Computed values

Zn4GeSe5 [I4] by r²SCAN → cell volume V 412.2 Å³, number of atoms in the cell 20
SrAlGe (strontium aluminum germanide) [P-6m2] by SevenNet-l3i5 (machine-learned potential) → cell volume V 77.25 Å³, number of formula units Z 1